Computed values

1. CaGaGeN3 (space group Cc): DFT-HSE06 calculated minimum direct band gap 3.87 eV, calculated E$_{g}$ (with SOC) 3.86 eV, density 4.81 g/cm³, energy relative to competing phases 1 meV/atom
2. CsSrVSe4 (space group P21/m): r²SCAN+rVV10 conduction-band effective mass 2.10 mₑ
3. YPd2Sn (space group Fm-3m): DFT-r2SCAN temperature coefficient of resistance (TCR) at room temperature 0.34 % per K, ρ(77 K) 25 μΩ-cm, 8 nm wire resistivity at room temperature along the best of three axes 130 μΩ-cm, current-weighted carrier mean free path ℓ (300 K) 2.3 nm, Drude lifetime τ$_{D}$ at room temperature 2.3 fs, electronic heat conductivity λ$_{e}$ at room temperature by the Wiedemann–Franz–Lorenz law 7.3 W/mK
4. Hf$_{2}$ZnAl$_{3}$ (space group No. 194): DFT-r2SCAN elastic constant C$_{11}$ 266 GPa, elastic constant C$_{12}$ 51.7 GPa, elastic constant C$_{13}$ 63.6 GPa, elastic constant C$_{33}$ 251 GPa, elastic constant C$_{44}$ 96.0 GPa
5. YAl$_{0.75}$V$_{0.25}$O$_{3}$ (space group No. 62), disordered solid solution: r²SCAN+U mixing energy 8.4 meV/atom, symmetric Margules parameter W 0.225 eV per shared site, net magnetic spin moment μ$_{spin}$ 0.10 μ_B/atom, density 5.39 g/cm³, (V − V$_{Vegard}$)/V$_{Vegard}$ 0.2 %
6. chalcopyrite cadmium germanium phosphide: DFT-r2SCAN ⟨V$_{Bader}$⟩(Cd) 21.2 Å^3, ⟨V$_{Bader}$⟩(Ge) 16.9 Å^3, ⟨V$_{Bader}$⟩(P) 25.9 Å^3
7. (110)-oriented Ru$_{2}$PdGa$_{3}$ surface (space group No. 65), Pd termination above Ga: DFT-r2SCAN vacuum work function 4.21 eV
8. CrPt$_{9}$Sn$_{2}$ (space group No. 123): DFT-r2SCAN magnitude of the Cr spin magnetic moment with spin-orbit coupling 3.20 μB, net spin moment with SOC 3.31 μB per formula unit
9. Sr3CaSn2O8 (space group Amm2): DFT-PBEsol (remark: doubtful) m$_{h}$* (harmonic average over directions) 1.300 mₑ
10. PZT 60/40 (Pb$_{5}$Zr$_{3}$Ti$_{2}$O$_{15}$) (space group No. 8): DFT-r2SCAN n(Pb 6s) per atom summed over filled states 1.8, normalized first moment of the occupied Pb 6s projected density of states about the VBM -5.49 eV, n(Pb 6p) per atom summed over filled states 0.9, normalized first moment of the occupied Pb 6p projected density of states about the VBM -3.00 eV, n(Zr 4d) per atom summed over filled states 1.8, normalized first moment of the occupied Zr 4d projected density of states about the VBM -3.37 eV
11. Cs2RbIrCl6 (space group Fm-3m): r²SCAN+rVV10 n(Cs 5p) per atom summed over filled states 6.0, normalized first moment of the occupied Cs 5p projected density of states about the VBM -7.54 eV, n(Rb 4p) per atom summed over filled states 6.0, normalized first moment of the occupied Rb 4p projected density of states about the VBM -10.18 eV, n(Ir 5d) per atom summed over filled states 7.4, normalized first moment of the occupied Ir 5d projected density of states about the VBM -2.08 eV
12. La$_{2}$Ni$_{3}$Zn$_{2}$ (space group No. 12): DFT-r2SCAN shear elastic modulus 15.9 GPa, modulus of elasticity in tension 44.9 GPa, Poisson's ratio σ 0.41, density 6.98 g/cm³, bulk modulus (K) 80.5 GPa, universal anisotropy 9.8
13. Mg$_{2}$Rh$_{2}$PdZn$_{5}$ (space group No. 127): DFT-r2SCAN electric field gradient V$_{zz}$ at Pd 2.16 ×10²¹ V/m², electric field gradient asymmetry η at the palladium nucleus 0.00, magnitude of e²qQ/h at the Pd site 34.5 MHz, maximum palladium nuclear quadrupole resonance (NQR) frequency 10.4 MHz
14. SrPt2B2C (space group I4/mmm): DFT-r2SCAN elastic constant C$_{11}$ 248 GPa, elastic constant C$_{12}$ 160 GPa, elastic constant C$_{13}$ 122 GPa, elastic constant C$_{33}$ 309 GPa, elastic constant C$_{44}$ 69.0 GPa, elastic constant C$_{66}$ 138 GPa
15. Cs$_{2}$KTlCl$_{4}$ (space group No. 10): r²SCAN+rVV10 formation energy relative to the convex hull 39 meV/atom, cohesive energy 3.27 eV/atom, density 3.76 g/cm³, DFT+SOC formation energy -1.985 eV/atom
16. BaTiO3 (space group Amm2), interstitial Ti: r²SCAN with HSE06 band edges (remark: further charges may be stable; By its imaginary polar vibration the perfect crystal would distort at 0 K, and these numbers are for the undistorted form) (4+/3+) transition level above the valence band 2.37 eV, (3+/2+) triple donor level above the valence band 3.67 eV
17. ZnBeO2 (space group Pna21), (210) surface: DFT-r2SCAN surface energy 1.28 J m⁻²
18. Ca$_{3}$Ag$_{3}$AsP$_{2}$ (space group No. 189): DFT-r2SCAN V/N 20.4 Å^3/atom
19. Zn$_{2}$Al$_{7}$ (space group No. 162): DFT-r2SCAN bulk modulus B$_{0}$ 91 GPa
20. Hf3TaMo4C8 (space group P63/mmc): DFT-r2SCAN formation energy per atom -0.52 eV/atom
21. AgIn$_{3}$ (space group No. 166): DFT-r2SCAN ε$_{2}$ at 0.5 eV excluding the intraband (Drude) term 107, ε$_{2}$ at 0.75 eV excluding the intraband (Drude) term 79, ε$_{2}$ at 1 eV excluding the intraband (Drude) term 54, ε$_{2}$ at 1.25 eV excluding the intraband (Drude) term 36, ε$_{2}$ at 1.5 eV excluding the intraband (Drude) term 31, ε$_{2}$ at 2 eV excluding the intraband (Drude) term 25
22. CoVO$_{3}$ (space group No. 2): r²SCAN+U mean combined spin moment of each Co atom and the polarization it induces 3 μB, mean combined spin moment of each V atom and the polarization it induces 1 μB
23. Fe$_{2}$GeO$_{5}$ (space group No. 58): DFT-HSE06 magnetization M 0.00 μ_B/atom
24. Co$_{2}$ThPaO$_{8}$ (space group No. 119): r²SCAN+U conduction-band effective mass 19.00 mₑ
25. Sr$_{7}$ZrN$_{6}$ (space group No. 60): DFT-r2SCAN m$_{e}$*[010] 0.41 mₑ, c-axis electron effective mass 0.41 mₑ, electron effective mass along a 0.45 mₑ
26. Sn$_{2}$Nb$_{2}$O$_{7}$ (space group No. 12), electrons as charge carriers: HSE06 with spin–orbit coupling (S²σ/τ)_max at room temperature subject to abs(S) ≥ 100 μV/K 15 ×10¹⁰ W/(m K² s)
27. GdScS2I2 (space group Pmm2): r²SCAN+rVV10 mean combined spin moment of each Gd atom and the polarization it induces 7 μB
28. NaLi$_{2}$CuH$_{4}$ (space group No. 121): r²SCAN with spin–orbit coupling valence-band spin-splitting energy 0.00 meV, spin splitting of the conduction band 0.00 meV
29. Cu$_{3}$AsS$_{4}$ (space group No. 215), tin-for-sulfur substitution, 1 in 16: BEEF-vdW density of states within about 0.4 eV of the Fermi energy 0.338 states/eV per atom
30. La$_{2}$O$_{3}$-Nb$_{2}$O$_{5}$-ZrO$_{2}$-Bi$_{2}$O$_{3}$ glass (molar ratio 25:21.9:43.8:9.4): r²SCAN+rVV10 (remark: a learned potential made the glass) density 5.97 g/cm³
31. LuAg$_{2}$ (space group No. 191), on the lattice of LuIn2: DFT-HSE06 calculated bandgap energy 0.00 eV
32. B2AsN (space group P-4m2), +1.5% biaxial strain in the (001) plane: DFT-r2SCAN lowest ω$_{opt}$(Γ) (< 0 if imaginary) 313.2 cm⁻¹